First-principles data

We ran SevenNet-l3i5 (machine-learned potential) on Li$_3$Bi [P6$_3$/mmc, #194] and found that its unit cell volume is 170.3 Å³ and its number of formula units Z is 2. We ran r2SCAN on Hg4Zn2S3Te3 [P3m1] and found that its unit cell volume (Z = 1) is 340.4 Å³ and its volume per atom is 28.36 Å³. We ran PW91 on BiSe [Fm$\bar{3}$m, #225] and found that its unit cell volume (8 atoms) is 233.2 Å³. When Sc6GeTe5 [C2/m] is calculated with r²SCAN+rVV10, the unit cell volume (24 atoms) is 589.7 Å³. We ran LDA on rock salt HfN [Fm$\bar{3}$m, #225] and found that its unit cell volume (Z = 4) is 88.97 Å³. When Ca$_5$MgSe$_6$ [P$\bar{6}$2m, #189] is calculated with PET-OMat-S (machine-learned potential), the unit cell volume is 373.8 Å³ and the number of atoms in the cell is 12. We ran HSE06 on BeCd$_6$Te$_7$ [R3, #146] and found that its unit cell volume (hexagonal axes, 42 atoms) is 1389 Å³ and its volume per atom is 33.06 Å³. We ran PBE on ordered GaP$_{0.6}$As$_{0.4}$ [R3m, #160] and found that its unit cell volume (hexagonal axes) is 658.8 Å³, its number of atoms in the cell is 30 and its volume per atom is 21.96 Å³. We ran PBEsol on In$_4$BP$_4$Sb [Imm2, #44] and found that its unit cell volume (Z = 2) is 472.8 Å³. We ran LDA on Zr$_3$S$_4$Se$_2$ [P3m1, #156] and found that its unit cell volume (Z = 1) is 197.5 Å³ and its volume per atom is 21.94 Å³. We ran r2SCAN on Ti3Rh2NiGa2Al [Amm2] and found that its unit cell volume is 261.5 Å³, its number of atoms in the cell is 18 and its volume per atom is 14.53 Å³. We ran r2SCAN on InGa3PBi3 [Amm2] and found that its unit cell volume is 487.2 Å³, its number of atoms in the cell is 16 and its volume per atom is 30.45 Å³. We ran r²SCAN+rVV10 on NaMnO2 [Cmcm] and found that its unit cell volume is 201.6 Å³ and its number of formula units Z is 4. We ran r2SCAN on Mn$_3$Pt$_4$Cu [P4/mmm, #123] (remark: not the ground state; doubtful: it relaxed to a cell whose proportions differ from the given one's by over 8%) and found that its unit cell volume is 116.7 Å³ and its number of atoms in the cell is 8. When Cu$_2$InGaS$_4$ [I$\bar{4}$, #82] is calculated with r2SCAN, the unit cell volume is 317.8 Å³ and the number of formula units Z is 2. We ran r2SCAN on Ca$_2$ZrO$_4$ [Pbam, #55] and found that its unit cell volume is 185.2 Å³ and its number of formula units Z is 2. We ran r²SCAN+SOC on In$_4$Se$_3$ [R$\bar{3}$m, #166] and found that its unit cell volume (hexagonal axes) is 551.1 Å³ and its number of atoms in the cell is 21. When PbGe$_3$C$_2$ [P3m1, #156] is calculated with r2SCAN, the unit cell volume is 107.3 Å³ and the number of atoms in the cell is 6. We ran optB88-vdW on C [R-3m] and found that its unit cell volume (hexagonal axes) is 107.7 Å³ and its number of atoms in the cell is 12. When In2Te5 [Cmc21] is calculated with rev-vdW-DF2, the unit cell volume (Z = 4) is 973.2 Å³ and the volume per atom is 34.76 Å³. We ran PBE0 on fluorite-type LaH$_2$ [Fm$\bar{3}$m, #225] and found that its unit cell volume (12 atoms) is 180.7 Å³. When Ni$_7$Si$_4$ [P$\bar{6}$m2, #187] is calculated with PW91, the unit cell volume (Z = 1) is 127.9 Å³. We ran PBEsol+D3 on ordered GaSe$_{0.5}$S$_{0.5}$ [P6$_3$mc, #186] and found that its unit cell volume (8 atoms) is 180.2 Å³ and its volume per atom is 22.52 Å³. When Ca2IrSn8 [P4/mmm] is calculated with r2SCAN, the unit cell volume (11 atoms) is 277.0 Å³ and the volume per atom is 25.18 Å³. When Mg3Zn2O5 [I4/mmm] is calculated with LDA, the unit cell volume is 187.3 Å³ and the number of atoms in the cell is 20. We ran MACE-MPA-0 (machine-learned potential) on Sr$_3$Hg$_2$ [P4/mbm, #127] and found that its unit cell volume is 366.6 Å³, its number of formula units Z is 2 and its volume per atom is 36.66 Å³. When CdGaSbTe [Cm] is calculated with PET-MAD-S 1.6 (machine-learned potential), the unit cell volume is 256.1 Å³ and the number of formula units Z is 2. When Ga$_6$P$_5$As [P$\bar{4}$m2, #115] is calculated with PBEsol, the unit cell volume is 245.8 Å³ and the number of atoms in the cell is 12. When sphalerite-type CdSe is calculated with r²SCAN+D3, the unit cell volume is 227.0 Å³, the number of atoms in the cell is 8 and the volume per atom is 28.38 Å³. When Nb$_3$Mo$_3$Al$_2$ [R32, #155] is calculated with PBE, the unit cell volume (hexagonal axes, Z = 3) is 396.6 Å³ and the volume per atom is 16.52 Å³. When Ce$_2$O$_2$Te [P$\bar{3}$m1, #164] is calculated with MACE-MPA-0 (machine-learned potential), the unit cell volume (Z = 1) is 104.9 Å³. When Sc$_3$Zr$_2$Ru$_2$Al$_3$ [I4/mmm, #139] is calculated with r2SCAN, the unit cell volume (Z = 4) is 734.0 Å³.